DFT results

ZrTi2Pt3GeSi2 (Cm)
functional: r2SCAN
volume of the conventional unit cell (Z = 2): 319.9 Å³
volume per atom: 17.77 Å³

NbRuMo$_4$ (P3m1, no. 156)
functional: BEEF-vdW
conventional cell volume: 95.56 Å³
number of formula units Z: 1